{"formula": "rodolicoite (FePO₄)", "xc": "r²SCAN+U", "net magnetic moment μ [Bohr magnetons per atom]": 0.00}
{"formula": "CoPd₃Ni₈", "sg": "C2/m", "xc": "DFT-PBEsol", "net magnetic moment μ [Bohr magnetons per atom]": 0.65}
{"formula": "LaTi₂O₅", "sg": "Pmmn", "xc": "r²SCAN+U", "net magnetic moment μ [Bohr magnetons per atom]": 0.00}
{"formula": "CrCo₃Te₄", "sg": "P4̄3m", "xc": "DFT-r2SCAN", "net magnetic moment μ [Bohr magnetons per atom]": 1.12}
{"formula": "NaFePtO₄", "sg": "P2/m", "xc": "r²SCAN+U", "net magnetic moment μ [Bohr magnetons per atom]": 0.00}
{"formula": "ordered FeI₂.₅Br₀.₅", "sg": "Cm", "xc": "rVV10", "remark": "doubtful: the run may have ended in a false, metastable or unconverged electronic or spin state", "net magnetic moment μ [Bohr magnetons per atom]": 0.25}
{"formula": "C-type VP3O9", "sg": "Cc", "xc": "r²SCAN+U", "net magnetic moment μ [Bohr magnetons per atom]": 0.15}
{"formula": "Ru2Ge", "sg": "Pnma", "xc": "DFT-r2SCAN", "net magnetic moment μ [Bohr magnetons per atom]": 0.00}
{"formula": "Sc₅NbZn₄", "sg": "P4/mmm", "xc": "DFT-r2SCAN", "net magnetic moment μ [Bohr magnetons per atom]": 0.00}
{"formula": "Tl₂SrO₂", "sg": "R3̄m", "xc": "DFT-HSE06", "net magnetic moment μ [Bohr magnetons per atom]": 0.00}
{"formula": "Ca₄HfN₄", "sg": "P1̄", "xc": "HSE06+D3", "net magnetic moment μ [Bohr magnetons per atom]": 0.00}
{"formula": "Pt₃Co₅Pd₂", "sg": "P3m1", "case": "on the lattice of Fe3Co5Pd2", "xc": "mTASK", "net magnetic moment μ [Bohr magnetons per atom]": 1.18}
{"formula": "UTeF", "sg": "P6̄m2", "xc": "DFT-r2SCAN", "net magnetic moment μ [Bohr magnetons per atom]": 1.00}
{"formula": "La4FeSb2Se10", "sg": "Pbcm", "xc": "r²SCAN0", "remark": "in its own antiferromagnetic order", "net magnetic moment μ [Bohr magnetons per atom]": 0.00}
{"formula": "Na₃Cr₃VSe₈", "sg": "R3̄m", "xc": "DFT-r2SCAN", "net magnetic moment μ [Bohr magnetons per atom]": 0.67}
{"formula": "GaCr₅Se₈", "sg": "F4̄3m", "xc": "DFT-r2SCAN", "net magnetic moment μ [Bohr magnetons per atom]": 1.21}
{"formula": "Ba₃Mg", "sg": "Cmcm", "xc": "DFT-r2SCAN", "net magnetic moment μ [Bohr magnetons per atom]": 0.06}
{"formula": "Mn3Al", "sg": "Fm-3m", "xc": "DFT-r2SCAN", "net magnetic moment μ [Bohr magnetons per atom]": 0.94}
{"formula": "LaYO₃", "sg": "Ibca", "xc": "DFT-r2SCAN", "net magnetic moment μ [Bohr magnetons per atom]": 0.00}
{"formula": "Li2BaNb4O8", "sg": "P21/m", "xc": "r²SCAN+rVV10", "net magnetic moment μ [Bohr magnetons per atom]": 0.00}
{"formula": "KLiFe2I8", "sg": "C2/m", "xc": "r²SCAN+U+rVV10", "net magnetic moment μ [Bohr magnetons per atom]": 0.00}
{"formula": "V₆FePt", "sg": "Pm3̄", "xc": "DFT-r2SCAN", "net magnetic moment μ [Bohr magnetons per atom]": 0.00}
{"formula": "CoPt₅", "case": "(110) surface slab, about 8 Å thick ({100} on the underlying cubic axes), with Ir for the outermost Co", "xc": "DFT (LDA)", "net magnetic moment μ [Bohr magnetons per atom]": 0.27}
{"formula": "YSc₃Mg₄", "sg": "P4/mmm", "xc": "DFT-r2SCAN", "net magnetic moment μ [Bohr magnetons per atom]": 0.06}
{"formula": "Co₂Ni₂Cu₃", "sg": "Imm2", "case": "-1.5% uniaxial strain along [001], other dimensions held", "xc": "DFT-PBEsol", "net magnetic moment μ [Bohr magnetons per atom]": 0.60}
{"formula": "MnNi₂", "sg": "I4₁/amd", "case": "(001) slab, 5.4 Å film", "xc": "DFT-PBEsol", "net magnetic moment μ [Bohr magnetons per atom]": 1.51}
{"formula": "Pt₃GeO₈", "sg": "P2/m", "xc": "DFT-HSE06", "net magnetic moment μ [Bohr magnetons per atom]": 0.00}
{"formula": "Ti2Cu4Pb", "sg": "Cmcm", "xc": "DFT-r2SCAN", "net magnetic moment μ [Bohr magnetons per atom]": 0.00}
{"formula": "Fe8Co2Ni", "sg": "C2/m", "xc": "DFT-r2SCAN", "net magnetic moment μ [Bohr magnetons per atom]": 2.41}
{"formula": "MgSi₂B₁₂", "sg": "C2/m", "xc": "DFT-r2SCAN", "net magnetic moment μ [Bohr magnetons per atom]": 0.00}
{"formula": "CdCoOS", "sg": "P4/nmm", "xc": "MS2", "net magnetic moment μ [Bohr magnetons per atom]": 0.61}
{"formula": "CoCu₄Al₂", "sg": "R3̄m", "xc": "DFT-HSE06", "net magnetic moment μ [Bohr magnetons per atom]": 0.26}